DFT results

[r²SCAN] Ti₂Nb₃Al₄ (space group C2/m, No. 12): nearest neighbours (Ti–Nb) = 2.76 Å, nearest neighbours (Al–Al) = 2.80 Å, nearest neighbours (Nb–Al) = 2.82 Å
[HSE] α-Al₂O₃ (space group R3̄c, No. 167), yttrium substituting for aluminum paired with a vacancy on the aluminum sublattice (remark: the host may rearrange around Y_Al–v_Al(+3); Y_Al–v_Al can rearrange into a lower defect; another spin is within 0.1 eV): net spin moment (charge +3) = 4 μB